Computed values

TaNb2Ru8Co (Cm), -0.5% biaxial strain in the (001) plane by DFT (r2SCAN) → distance from Ru to its farthest first-shell neighbor 2.781 Å, strain perpendicular to the (001) plane 0.336 %
HfRuGe (Pnma) by DFT (r2SCAN) → distance from Ru to its farthest first-shell neighbor 2.526 Å
C54 RuAl$_{2}$ by hybrid DFT (HSE06) → distance from Ru to its farthest first-shell neighbor 2.715 Å